Calculated properties

## Tl₆SBr₄ (P4/mnc)
r2SCAN+rVV10 results
field gradient Vzz (S): 1.40 ×10²¹ V/m²
field gradient's asymmetry (S): 0.00
quadrupole coupling size (S): 2.35 MHz
highest NQR line (S): 1.17 MHz
field gradient Vzz (Br): 2.83 ×10²¹ V/m²
field gradient's asymmetry (Br): 0.77

## AgAlSe₂ (P4̄m2)
r2SCAN+rVV10 results
field gradient Vzz (Ag): -6.41 ×10²¹ V/m²
field gradient's asymmetry (Ag): 0.00
field gradient Vzz (Al): 0.56 ×10²¹ V/m²
field gradient's asymmetry (Al): 0.00
quadrupole coupling size (Al): 1.99 MHz
highest NQR line (Al): 0.596 MHz

## BaAg₂SiTeS₃ (P1)
r2SCAN+rVV10 results
field gradient Vzz (Te): 32.5 ×10²¹ V/m²
field gradient's asymmetry (Te): 0.97

## C₁₄H₉CuNO₅ (P2₁)
r2SCAN+rVV10 results
field gradient Vzz (N): -4.62 ×10²¹ V/m²
field gradient's asymmetry (N): 0.12
quadrupole coupling size (N): 2.28 MHz
highest NQR line (N): 1.78 MHz
field gradient Vzz (Cu): -9.04 ×10²¹ V/m²
field gradient's asymmetry (Cu): 0.09